SrCaS₂O₈ (space group R3̄) / r2SCAN-L / mh* (harmonic average over directions): 2.992 m₀
LiHfRhSn (space group F4̄3m) / r2SCAN / mh* (harmonic average over directions): 0.557 m₀
KAgZn₃S₄ (space group Cm) / r2SCAN+rVV10 (remark: doubtful) / mh* (harmonic average over directions): 1.139 m₀
LiSnP (space group P3m1) / r2SCAN / mh* (harmonic average over directions): 0.441 m₀
Ga₂Al₃P₂Bi₃ (space group R3m) / mTASK / mh* (harmonic average over directions): 0.081 m₀
Cs₂SrMnBr₆ (space group P3̄m1) / r2SCAN+rVV10 (remark: doubtful) / mh* (harmonic average over directions): 1.929 m₀
C₄H₁₂F₄O₂Se₂Sn₂ (space group P1̄), at 2 GPa / PBEsol+D3(BJ) / mh* (harmonic average over directions): 1.926 m₀
In₄B₃P₇ (space group Imm2) / PBEsol (remark: doubtful: the gap is so narrow that the bands may be inverted) / mh* (harmonic average over directions): 0.183 m₀
K2SI3Br3 (space group Fmm2), +1.6% biaxial strain in the (001) plane / r2SCAN+D3(BJ) (remark: doubtful) / mh* (harmonic average over directions): 0.843 m₀
CuInSiS₄ (space group I4̄) / TASK (remark: doubtful) / mh* (harmonic average over directions): 1.629 m₀
Cs3NbO4 (space group Imm2), +1.5% biaxial strain in the (001) plane, other dimensions held / vdW-DF (remark: doubtful) / mh* (harmonic average over directions): 6.512 m₀
Sc₃InAl₂N₆ (space group Pmmm) / PBEsol / mh* (harmonic average over directions): 0.385 m₀ / polycrystalline shear modulus in the Voigt-Reuss-Hill approximation: 152.2 GPa / Young's modulus (Voigt–Reuss–Hill average): 369.1 GPa / ν (Hill average): 0.212 / polycrystalline longitudinal sound velocity: 9.064 km s⁻¹
Zn₃Cd₂S₂Te₃ (space group Cm) / MS1 / mh* (harmonic average over directions): 0.383 m₀
InGaSSe (space group P3m1), isolated sheet, 1 layer / r2SCAN+D3(BJ) / mh* (harmonic average over directions): 0.304 m₀
CuAg₂C₃N₃Se₂S (space group Cm) / r2SCAN / mh* (harmonic average over directions): 0.670 m₀ / frequency of the highest optical mode at Γ in the computed cell: 2202 1/cm / mixing energy relative to CuAg₂C₃N₃S₃ and CuAg₂C₃N₃Se₃ in the Cm structure: 1.353 meV atom⁻¹
MgCdZn₂S₄ (space group I4̄2m) / SCAN+rVV10 / mh* (harmonic average over directions): 0.475 m₀
Sc₃Al₂Ga₂N₇ (space group R3m) / r2SCAN / mh* (harmonic average over directions): 0.694 m₀
C₂N₂O₆S₂ (space group C2/c), at 1.5 GPa / LDA (remark: doubtful) / mh* (harmonic average over directions): 6.725 m₀
CuGa₃As₂Te₂ (space group P4̄m2) / r2SCAN / mh* (harmonic average over directions): 0.112 m₀
BaAl₂TiO₆ (space group R3̄) / r2SCAN (remark: doubtful) / mh* (harmonic average over directions): 2.059 m₀
CaTe (space group R-3m) / rev-vdW-DF2 / mh* (harmonic average over directions): 0.619 m₀
ScAgS₂ (space group P3m1) / SOGGA / mh* (harmonic average over directions): 0.430 m₀
SrPtCl6 (space group R-3m) / optB88-vdW (remark: doubtful) / mh* (harmonic average over directions): 2.966 m₀
YGeTaO₆ (space group P312), -1% biaxial strain in the (0001) plane / LDA (remark: doubtful) / mh* (harmonic average over directions): 2.205 m₀